Calculations on V6Zn2N [P4/mmm, No. 123] with PBEsol+DMFT yield a Sommerfeld constant of 27.162 mJ/(mol K²).

With PBEsol+DMFT, we obtain for V3S5Se [P3m1, No. 156] a Sommerfeld constant of 36.531 mJ/(mol K²).

With PBEsol+DMFT, we obtain for TaTiCo [Ima2, No. 46] a Sommerfeld constant of 8.715 mJ/(mol K²).

With PBEsol+DMFT, we obtain for Pd2AuIn [P4/mmm] a Sommerfeld constant of 1.704 mJ/(mol K²).

With PBEsol+DMFT, we obtain for Ta3Co3Cu4 [P3m1, No. 156] a Sommerfeld constant of 82.35 mJ/(mol K²).

Calculations on FeRuAl4 [Cmmm, No. 65] with PBEsol+DMFT yield a Sommerfeld constant of 1.890 mJ/(mol K²).

Calculations on BaCaTaNbO6 [F-43m] (+3% uniaxial strain along [001]) with PBEsol+DMFT yield a Sommerfeld constant of 9.11 mJ/(mol K²).

Calculations on Hf2MoSe3Te3 [P3m1, No. 156] with PBEsol+DMFT yield a Sommerfeld constant of 6.165 mJ/(mol K²).